Computed values

We ran DFT-r2SCAN on Pr5Ni6In11 (Cmmm, no. 65) and found that its energy above the hull (EAH) is 0.0 meV/atom, its DOS at the Fermi level is 0.36 per eV per atom, its bare electronic specific heat coefficient γ is 18.7 mJ/(mol K²) and its calculated density is 8.14 g cm⁻³.
We ran DFT-r2SCAN on RhZn3 (I4/mmm) and found that its energy above the hull (EAH) is 22 meV/atom, its E_coh is 2.83 eV per atom, its DOS at the Fermi level is 0.31 per eV per atom, its bare electronic specific heat coefficient γ is 2.88 mJ/(mol K²) and its calculated density is 9.22 g cm⁻³.
We ran r2SCAN+U on Ca2FeO4 (Pbam, no. 55) and found that its energy above the hull (EAH) is 34 meV/atom, its DOS at the Fermi level is 0.03 per eV per atom, its bare electronic specific heat coefficient γ is 0.49 mJ/(mol K²) and its calculated density is 3.97 g cm⁻³.
We ran DFT-r2SCAN on LaNiAl2 (Cmcm) and found that its energy above the hull (EAH) is 0.0 meV/atom, its E_coh is 4.55 eV per atom, its DOS at the Fermi level is 0.51 per eV per atom, its bare electronic specific heat coefficient γ is 4.80 mJ/(mol K²) and its calculated density is 5.26 g cm⁻³.